First-principles data

We ran PET-OMat-S (machine-learned potential) on the Sr-Au-Sn compound Sr3Au2Sn2 [C2/m, #12] and found that its unit cell volume is 440.9 Å³ and its number of atoms in the cell is 14.

We ran r2SCAN on Gd2PtAl6Si4 [R-3m] and found that its unit cell volume (hexagonal axes, 39 atoms) is 765.6 Å³.

When the strontium cadmium arsenide SrCd2As2 [P-3m1, #164] is calculated with r²SCAN+rVV10, the cell volume V is 127.2 Å³ and the number of atoms in the cell is 5.

We ran TM on post-perovskite MgGeO3 [Cmcm] and found that its volume of the unit cell is 183.3 Å³ and its number of formula units Z is 4.

We ran r2SCAN on EuCdGeSe4 [Ama2, #40] and found that its unit cell volume (Z = 4) is 770.8 Å³ and its volume per atom is 27.53 Å³.

We ran PET-MAD-S 1.6 (machine-learned potential) on RbHg [P-1] and found that its unit cell volume is 333.5 Å³ and its number of atoms in the cell is 8.

We ran HSE12s+SOC on Au3Ag6In2 [C2/m] and found that its unit cell volume is 401.9 Å³ and its number of formula units Z is 2.

When the calcium europium nitride CaEu4N3 [R3m, #160] is calculated with r2SCAN, the cell volume (hexagonal axes) is 541.2 Å³ and the number of formula units Z is 3.

We ran PBEsol on TiGeO4 [I-4m2, #119] and found that its volume of the unit cell (12 atoms) is 132.7 Å³.

When CSi7 [Pm] is calculated with PET-MAD-S 1.6 (machine-learned potential), the volume of the conventional unit cell is 138.4 Å³ and the number of atoms in the cell is 8.

We ran r2SCAN on SiPS [Pnna] and found that its unit cell volume is 534.2 Å³ and its number of atoms in the cell is 24.

We ran HSE06 on TiSb3P [Pm, #6] and found that its unit cell volume is 117.7 Å³ and its number of formula units Z is 1.

We ran r2SCAN on K2Li2BaNiAs2S2 [Pmma, #51] and found that its unit cell volume (Z = 2) is 473.8 Å³.

When KRb3SeSO6 [P3m1] is calculated with r²SCAN+D3(BJ), the unit cell volume is 235.8 Å³ and the number of formula units Z is 1.

When the sodium erbium titanium oxide NaErTi2O6 [Pmc2_1, #26] is calculated with r²SCAN+rVV10, the volume of the unit cell (20 atoms) is 216.4 Å³.

We ran PET-OMAD-S (machine-learned potential) on ScAsO4 [P2_1/c, #14] and found that its unit cell volume is 126.9 Å³, its number of atoms in the cell is 12 and its volume per atom is 10.57 Å³.